DFT results

crystal & space group & method & conductivity spin polarization (σ$_{maj}$ − σ$_{min}$)/(σ$_{maj}$ + σ$_{min}$) [%] \\
\hline
Mn3Si & Fm-3m & DFT-PBEsol & -28 \\